Formula	Symmetry	System	Functional	Remark	Result
orthorhombic YF3	Pnma, no. 62	free holes	HSE06+SOC	The holes are so heavy that they may hop rather than move in bands, which the calculation assumes	S (600 K, doping 1e+18 cm⁻³) 885 μV K⁻¹; S (600 K, doping 1e+19 cm⁻³) 687 μV K⁻¹; S (600 K, doping 1e+20 cm⁻³) 489 μV K⁻¹; S (600 K, doping 1e+21 cm⁻³) 291 μV K⁻¹
V2I3Br3	Pm, no. 6	-	r2SCAN+U+rVV10	-	TMF 41 K; paramagnetic Curie temperature θp 22 K; bandwidth of the spin-wave dispersion 19 meV; maximum spin wave speed c_max 4.6 km s⁻¹
Ta2Mo5Co	Pmmm	on the lattice of W2Mo5Co	DFT-PBEsol	-	magnetic moment 0.18 μ_B/atom
ScCe2Rb3S6	C2/m, no. 12	-	r2SCAN+rVV10	-	splitting between the top valence band and the next same-spin band 0.00 eV; ΔE to VB top of opposite spin 2.01 eV
Hg2Ge2AsP3	C2, no. 5	-	r2SCAN+SOC	The undoped crystal's own electrons and holes change the coefficient by 10 μV/K or more up to 10¹⁸ per cm³ at 300 K, up to 10¹⁹ at 600 K and up to 10¹⁹ at 900 K, and the second set's often at heavier doping and lower temperature too. Those values, of which some even have their sign reversed, hang on the gap, and on giving electrons and holes the same relaxation time. r2SCAN usually makes a gap too narrow. HSE06 gives these bands a gap of 0.49 eV	undoped electrical conductivity over relaxation time along the third principal axis at 300 K 0.069 ×10¹⁸ per Ω m s; undoped electrical conductivity over relaxation time along the third principal axis at 600 K 0.45 ×10¹⁸ per Ω m s; undoped electrical conductivity over relaxation time along the third principal axis at 900 K 1.1 ×10¹⁸ per Ω m s
SnMnFe2N	P4/mmm, no. 123	-	DFT-r2SCAN	doubtful	elastic stiffness c13 71.62 GPa; elastic stiffness c33 148.1 GPa; elastic stiffness c44 20.49 GPa; VRH Poisson's ratio 0.343
Ba6TeSe4	Cmcm, no. 63	-	r2SCAN+rVV10	-	5p-projected electron count per Ba site in the occupied bands 6.0; centroid of the occupied Ba 5p PDOS (EF = 0) -14.73 eV; 5s-projected electron count per Te site in the occupied bands 1.9; centroid of the occupied Te 5s PDOS (EF = 0) -11.90 eV; 5p-projected electron count per Te site in the occupied bands 5.4; centroid of the occupied Te 5p PDOS (EF = 0) -3.60 eV
ScIn2N3	P-3m1	-1.5% biaxial strain in the (0001) plane, other dimensions held	DFT-HSE06	-	computed Eg (direct) 2.388 eV
Li2PbF6	P321	-	DFT-HSE06	-	electron effective mass 0.94 m_0
Rb3ThPu2Te6	C2/m	-	r2SCAN+rVV10	-	NN Th–Te separation 3.15 angstrom; NN Pu–Te separation 3.21 angstrom; NN Rb–Te separation 3.62 angstrom
perovskite KMgF3	Pm-3m	electrons	r2SCAN+SOC	-	S (300 K, doping 1e+18 cm⁻³) -409 μV K⁻¹; S (300 K, doping 1e+19 cm⁻³) -218 μV K⁻¹; S (300 K, doping 1e+20 cm⁻³) -71 μV K⁻¹
Y2NiTe	Cmcm	-	DFT-r2SCAN	-	DOS(EF) 0.59 per eV per atom
InMg2SbO6	R3, no. 146	-	AFQMC on cohesion (against r2SCAN)	-	AFQMC correction to the cohesive energy -0.03 eV per atom
PtPdScY	Amm2, no. 38	-	DFT-r2SCAN	-	Re εr at 633 nm wavelength -0.95; dielectric loss factor ε″ at 633 nm wavelength 16
Ru3Ba2O8	C2/m, no. 12	-	DFT-r2SCAN	without LO-TO splitting	ω_max(Γ) 617 cm^-1
Ru5Ta2TiB2	P4/mbm, no. 127	-	DFT-r2SCAN	-	NN Ru–B separation 2.17 angstrom; NN Ti–Ru separation 2.59 angstrom; NN Ta–B separation 2.62 angstrom
Cu4SiP8	I4_1/a, no. 88	-	r2SCAN+SOC	-	r²SCAN bandgap including SOC 1.40 eV
CaPb4Se5	I4/m	temperature: 600, bands: hse06, carriers: holes, doping: 19	derived from AMSET without the carriers' screening of phonons (r2SCAN's bands fitted to HSE06's, with spin-orbit coupling), and from the phonons' Boltzmann equation (r2SCAN+rVV10)	-	dimensionless figure of merit at 600 K, optimized over hole concentration, with the phonon thermal conductivity scaled from 300 K 0.99
Ca5In2	Ibam	-	DFT-r2SCAN	-	interband imaginary permittivity ε″ at 0.5 eV 31; interband imaginary permittivity ε″ at 0.75 eV 33; interband imaginary permittivity ε″ at 1 eV 32; interband imaginary permittivity ε″ at 1.25 eV 30; interband imaginary permittivity ε″ at 1.5 eV 29; interband imaginary permittivity ε″ at 2 eV 15
RuZnLiNa3O6	C2, no. 5	-	DFT-r2SCAN	-	E_f -1.58 eV per atom
AlPtFe2	P4/mmm, no. 123	-	DFT-r2SCAN	-	magnetic moment 1.36 μ_B/atom
AlNaCs2Sb2	Ibam, no. 72	-	r2SCAN+rVV10 shifted to the HSE06 gap	-	refractive index for 589 nm light polarised parallel to the a-axis 3.30; refractive index at 589 nm for light polarized along b 3.09; refractive index nc at 589 nm 3.57
NbRa2F8	Cm, no. 8	-	r2SCAN shifted to the HSE06 gap	-	computed onset–gap separation (E_onset − E_gap) 1.43 eV; energy at which direct absorption first reaches 10 per micrometre 3.80 eV; α at 589 nm (direct transitions only) 0.00 per μm; η_max of an ideal 0.5 μm thick solar cell (direct transitions only) 0.5 %
a-O0.6La0.2Al0.2	-	Nb substitutional on Al, mean over sites	DFT-HSE06	this method missed its lab check; a learned potential made the glass	vertical (Franck–Condon) +2 → +1 transition level above the VBM 4.85 eV; Ec − E_vert(+2→+1) 0.41 eV; vertical (Franck–Condon) +1 → +2 transition level above the VBM 2.00 eV; Ec − E_vert(+1→+2) 3.27 eV; vertical (Franck–Condon) 0 → +1 transition level above the VBM 2.80 eV; Ec − E_vert(0→+1) 2.46 eV